DFT results

r2SCAN+SOC predicts that holes in melilite-type Ba2ZnGe2O7 has a Seebeck coefficient at 300 K (doping 1e+18 per cm³) of 635 μV/K, a Seebeck coefficient at 300 K (doping 1e+19 per cm³) of 437 μV/K and a Seebeck coefficient at 300 K (doping 1e+20 per cm³) of 243 μV/K.